Calculated properties

LiAgAl2Te4 (I-4), bands: hse06, direction: fastest, kelvin: 300, field: 100, length: 50
functional: ensemble Monte Carlo (on r²SCAN's valleys corrected by HSE06)
electron vd,max: 0.96 10⁷ cm/s
field strength at which the electron drift velocity rises to 90% of its maximum: 19 kV/cm
relative decrease in electron velocity between the peak-velocity field and twice that field: 20 %
drift velocity of electrons in an electric field of 100 kV/cm: 0.62 10⁷ cm/s
average electron energy at 100 kV/cm: 0.226 eV
electron v_avg from x = 0 to 50 nm under an applied field of 100 kV/cm: 0.92 10⁷ cm/s

AgCd2AlS4 (I-42m), bands: hse06, direction: fastest, kelvin: 300, field: 100, length: 50, height: 1.02
functional: ensemble Monte Carlo (on r²SCAN's valleys corrected by HSE06, with an input set by hand)
remark: with an input chosen by hand
electron vd,max: 1.77 10⁷ cm/s
relative decrease in electron velocity between the peak-velocity field and twice that field: 32 %
drift velocity of electrons in an electric field of 100 kV/cm: 1.66 10⁷ cm/s
electron v_avg from x = 0 to 50 nm under an applied field of 100 kV/cm: 1.93 10⁷ cm/s

AgInSnSe4 (I-4), bands: hse06, direction: fastest, kelvin: 300, field: 100, length: 50
functional: ensemble Monte Carlo (on r²SCAN's valleys corrected by HSE06)
electron vd,max: 1.20 10⁷ cm/s
field strength at which the electron drift velocity rises to 90% of its maximum: 19 kV/cm
electric field at peak electron drift velocity: 25 kV/cm
relative decrease in electron velocity between the peak-velocity field and twice that field: 28 %
drift velocity of electrons in an electric field of 100 kV/cm: 0.59 10⁷ cm/s
average electron energy at 100 kV/cm: 0.516 eV